Task: estimate the r²SCAN result for BiAc<sub>2</sub>H<sub>3</sub> (space group C2/m, No. 12).
Answer: mean atoms-in-molecules (AIM) basin volume for Ac 26.2 Å^3, mean atoms-in-molecules (AIM) basin volume for Bi 46.5 Å^3 and mean atoms-in-molecules (AIM) basin volume for H 10.5 Å^3

Q: What does r²SCAN give for ordered BaMg<sub>0.5</sub>Zn<sub>1.5</sub>Al<sub>2</sub> (space group P-4m2, No. 115)?
A: The mean atoms-in-molecules (AIM) basin volume for Ba is 27.0 Å^3, the mean atoms-in-molecules (AIM) basin volume for Mg is 8.5 Å^3, the mean atoms-in-molecules (AIM) basin volume for Zn is 25.4 Å^3 and the mean atoms-in-molecules (AIM) basin volume for Al is 24.1 Å^3.

Task: estimate the r²SCAN result for Zn<sub>3</sub>La<sub>3</sub>Ca (space group Cmmm, No. 65).
Answer: mean atoms-in-molecules (AIM) basin volume for Ca 17.9 Å^3, mean atoms-in-molecules (AIM) basin volume for La 29.2 Å^3 and mean atoms-in-molecules (AIM) basin volume for Zn 30.5 Å^3

Q: What does r²SCAN give for AuIr<sub>4</sub>Y<sub>5</sub> (space group P4/mmm, No. 123)?
A: The mean atoms-in-molecules (AIM) basin volume for Y is 14.0 Å^3, the mean atoms-in-molecules (AIM) basin volume for Ir is 26.8 Å^3 and the mean atoms-in-molecules (AIM) basin volume for Au is 28.3 Å^3.

Q: What does r²SCAN give for Pd<sub>5</sub>RhLa<sub>6</sub> (space group Immm, No. 71)?
A: The mean atoms-in-molecules (AIM) basin volume for La is 22.0 Å^3, the mean atoms-in-molecules (AIM) basin volume for Rh is 27.1 Å^3 and the mean atoms-in-molecules (AIM) basin volume for Pd is 26.6 Å^3.

Task: estimate the r²SCAN result for NbLaB<sub>4</sub> (space group P6/mmm, No. 191).
Answer: mean atoms-in-molecules (AIM) basin volume for La 18.6 Å^3, mean atoms-in-molecules (AIM) basin volume for Nb 11.5 Å^3 and mean atoms-in-molecules (AIM) basin volume for B 9.3 Å^3

Q: What does r2SCAN+rVV10 give for SnThTl<sub>2</sub>S<sub>4</sub> (space group P2/m, No. 10)?
A: The mean atoms-in-molecules (AIM) basin volume for Tl is 30.7 Å^3, the mean atoms-in-molecules (AIM) basin volume for Th is 21.2 Å^3, the mean atoms-in-molecules (AIM) basin volume for Sn is 22.4 Å^3 and the mean atoms-in-molecules (AIM) basin volume for S is 29.0 Å^3.

Task: estimate the r2SCAN+rVV10 result for C<sub>8</sub>H<sub>9</sub>NOS (space group P-1, No. 2).
Answer: mean atoms-in-molecules (AIM) basin volume for C 10.1 Å^3, mean atoms-in-molecules (AIM) basin volume for H 6.0 Å^3, mean atoms-in-molecules (AIM) basin volume for O 13.3 Å^3, mean atoms-in-molecules (AIM) basin volume for N 13.6 Å^3 and mean atoms-in-molecules (AIM) basin volume for S 29.9 Å^3

Q: What does r2SCAN+rVV10 give for C<sub>30</sub>H<sub>34</sub>O<sub>2</sub> (space group P-1, No. 2)?
A: The mean atoms-in-molecules (AIM) basin volume for C is 9.6 Å^3, the mean atoms-in-molecules (AIM) basin volume for H is 6.7 Å^3 and the mean atoms-in-molecules (AIM) basin volume for O is 17.4 Å^3.

Task: estimate the r²SCAN result for Fr3AmSb2O6 (space group P-3m1).
Answer: mean atoms-in-molecules (AIM) basin volume for Fr 38.6 Å^3, mean atoms-in-molecules (AIM) basin volume for Am 18.1 Å^3, mean atoms-in-molecules (AIM) basin volume for Sb 28.3 Å^3 and mean atoms-in-molecules (AIM) basin volume for O 16.3 Å^3

Q: What does r2SCAN+U give for FeCo<sub>3</sub>MgO<sub>8</sub> (space group C2/m, No. 12)?
A: The mean atoms-in-molecules (AIM) basin volume for Mg is 4.8 Å^3, the mean atoms-in-molecules (AIM) basin volume for Co is 6.9 Å^3, the mean atoms-in-molecules (AIM) basin volume for Fe is 7.5 Å^3 and the mean atoms-in-molecules (AIM) basin volume for O is 12.9 Å^3.

Task: estimate the r²SCAN result for CsNbB2O6 (space group Pmn21).
Answer: mean atoms-in-molecules (AIM) basin volume for Cs 34.7 Å^3, mean atoms-in-molecules (AIM) basin volume for Nb 9.1 Å^3, mean atoms-in-molecules (AIM) basin volume for B 1.8 Å^3 and mean atoms-in-molecules (AIM) basin volume for O 16.8 Å^3

Task: estimate the r2SCAN+rVV10 result for CaTi4Te8 (space group R-3m).
Answer: mean atoms-in-molecules (AIM) basin volume for Ca 14.3 Å^3, mean atoms-in-molecules (AIM) basin volume for Ti 11.3 Å^3 and mean atoms-in-molecules (AIM) basin volume for Te 40.6 Å^3

Task: estimate the r²SCAN result for Pd4SbTe (space group Cmc21).
Answer: mean atoms-in-molecules (AIM) basin volume for Pd 18.1 Å^3, mean atoms-in-molecules (AIM) basin volume for Sb 18.4 Å^3 and mean atoms-in-molecules (AIM) basin volume for Te 27.5 Å^3

Q: What does r²SCAN give for NpNi<sub>3</sub>Rb<sub>2</sub>S<sub>6</sub> (space group Fmmm, No. 69)?
A: The mean atoms-in-molecules (AIM) basin volume for Rb is 27.7 Å^3, the mean atoms-in-molecules (AIM) basin volume for Ni is 14.1 Å^3, the mean atoms-in-molecules (AIM) basin volume for Np is 19.4 Å^3 and the mean atoms-in-molecules (AIM) basin volume for S is 27.6 Å^3.

Q: What does r²SCAN give for MnWAs<sub>2</sub> (space group Pmn2<sub>1</sub>, No. 31)?
A: The mean atoms-in-molecules (AIM) basin volume for W is 15.8 Å^3, the mean atoms-in-molecules (AIM) basin volume for Mn is 10.9 Å^3 and the mean atoms-in-molecules (AIM) basin volume for As is 18.9 Å^3.

Q: What does r²SCAN give for Ir<sub>2</sub>Ra<sub>3</sub>H<sub>12</sub> (space group P-3m1, No. 164)?
A: The mean atoms-in-molecules (AIM) basin volume for Ra is 31.2 Å^3, the mean atoms-in-molecules (AIM) basin volume for Ir is 20.5 Å^3 and the mean atoms-in-molecules (AIM) basin volume for H is 9.5 Å^3.

Task: estimate the r2SCAN+rVV10 result for ordered CdTe<sub>0.5</sub>S<sub>0.5</sub> (space group R3m, No. 160).
Answer: mean atoms-in-molecules (AIM) basin volume for Cd 22.5 Å^3, mean atoms-in-molecules (AIM) basin volume for Te 41.5 Å^3 and mean atoms-in-molecules (AIM) basin volume for S 31.7 Å^3

Q: What does r²SCAN give for Pd<sub>2</sub>MgY<sub>6</sub> (space group Immm, No. 71)?
A: The mean atoms-in-molecules (AIM) basin volume for Y is 23.6 Å^3, the mean atoms-in-molecules (AIM) basin volume for Mg is 36.3 Å^3 and the mean atoms-in-molecules (AIM) basin volume for Pd is 33.8 Å^3.

Q: What does r²SCAN give for Al<sub>2</sub>Cu<sub>2</sub>RhNiHf<sub>2</sub> (space group P-4m2, No. 115)?
A: The mean atoms-in-molecules (AIM) basin volume for Hf is 13.1 Å^3, the mean atoms-in-molecules (AIM) basin volume for Ni is 18.0 Å^3, the mean atoms-in-molecules (AIM) basin volume for Rh is 23.0 Å^3, the mean atoms-in-molecules (AIM) basin volume for Cu is 15.7 Å^3 and the mean atoms-in-molecules (AIM) basin volume for Al is 9.4 Å^3.

Q: What does r2SCAN+rVV10 give for Nb<sub>2</sub>AlTe<sub>4</sub> (space group P2<sub>1</sub>/c, No. 14)?
A: The mean atoms-in-molecules (AIM) basin volume for Al is 10.8 Å^3, the mean atoms-in-molecules (AIM) basin volume for Nb is 15.9 Å^3 and the mean atoms-in-molecules (AIM) basin volume for Te is 35.9 Å^3.

Task: estimate the r2SCAN+U result for FeCa<sub>2</sub>O<sub>4</sub> (space group I4<sub>1</sub>/acd, No. 142).
Answer: mean atoms-in-molecules (AIM) basin volume for Ca 11.8 Å^3, mean atoms-in-molecules (AIM) basin volume for Fe 6.4 Å^3 and mean atoms-in-molecules (AIM) basin volume for O 13.3 Å^3

Task: estimate the r²SCAN result for Mn<sub>12</sub>Nd (space group I-4m2, No. 119).
Answer: mean atoms-in-molecules (AIM) basin volume for Nd 20.2 Å^3 and mean atoms-in-molecules (AIM) basin volume for Mn 16.1 Å^3

Q: What does r²SCAN give for Mg4In5Sn (space group P4/mmm)?
A: The mean atoms-in-molecules (AIM) basin volume for Mg is 8.4 Å^3, the mean atoms-in-molecules (AIM) basin volume for In is 34.9 Å^3 and the mean atoms-in-molecules (AIM) basin volume for Sn is 27.5 Å^3.

Task: estimate the r²SCAN result for Sr3Ca3Zn4 (space group Amm2).
Answer: mean atoms-in-molecules (AIM) basin volume for Sr 24.1 Å^3, mean atoms-in-molecules (AIM) basin volume for Ca 25.6 Å^3 and mean atoms-in-molecules (AIM) basin volume for Zn 42.9 Å^3

Task: estimate the r2SCAN+rVV10 result for C12H10BiCl3N2 (space group P-1).
Answer: mean atoms-in-molecules (AIM) basin volume for N 14.5 Å^3, mean atoms-in-molecules (AIM) basin volume for H 6.0 Å^3, mean atoms-in-molecules (AIM) basin volume for C 10.6 Å^3, mean atoms-in-molecules (AIM) basin volume for Bi 20.5 Å^3 and mean atoms-in-molecules (AIM) basin volume for Cl 32.9 Å^3

Q: What does r2SCAN+rVV10 give for TlAmS2 (space group R-3m)?
A: The mean atoms-in-molecules (AIM) basin volume for Tl is 30.1 Å^3, the mean atoms-in-molecules (AIM) basin volume for Am is 20.2 Å^3 and the mean atoms-in-molecules (AIM) basin volume for S is 28.2 Å^3.

Task: estimate the r2SCAN+rVV10 result for ReAg<sub>2</sub>KBr<sub>8</sub> (space group P-1, No. 2).
Answer: mean atoms-in-molecules (AIM) basin volume for K 22.9 Å^3, mean atoms-in-molecules (AIM) basin volume for Ag 20.4 Å^3, mean atoms-in-molecules (AIM) basin volume for Re 14.7 Å^3 and mean atoms-in-molecules (AIM) basin volume for Br 33.0 Å^3

Q: What does r²SCAN give for EuPdPtAl2 (space group P4/nmm)?
A: The mean atoms-in-molecules (AIM) basin volume for Eu is 19.1 Å^3, the mean atoms-in-molecules (AIM) basin volume for Pd is 25.4 Å^3, the mean atoms-in-molecules (AIM) basin volume for Pt is 35.2 Å^3 and the mean atoms-in-molecules (AIM) basin volume for Al is 8.2 Å^3.

Task: estimate the r2SCAN+rVV10 result for ZrGa<sub>2</sub>I<sub>6</sub> (space group R-3, No. 148).
Answer: mean atoms-in-molecules (AIM) basin volume for Ga 22.7 Å^3, mean atoms-in-molecules (AIM) basin volume for Zr 14.6 Å^3 and mean atoms-in-molecules (AIM) basin volume for I 46.2 Å^3

Q: What does r²SCAN give for ordered AgGa<sub>0.25</sub>Al<sub>1.75</sub> (space group P-3m1, No. 164)?
A: The mean atoms-in-molecules (AIM) basin volume for Ag is 20.2 Å^3, the mean atoms-in-molecules (AIM) basin volume for Ga is 19.7 Å^3 and the mean atoms-in-molecules (AIM) basin volume for Al is 13.8 Å^3.

Task: estimate the r²SCAN result for Au<sub>6</sub>Pd<sub>5</sub>Rh (space group Immm, No. 71).
Answer: mean atoms-in-molecules (AIM) basin volume for Rh 15.0 Å^3, mean atoms-in-molecules (AIM) basin volume for Pd 15.1 Å^3 and mean atoms-in-molecules (AIM) basin volume for Au 17.1 Å^3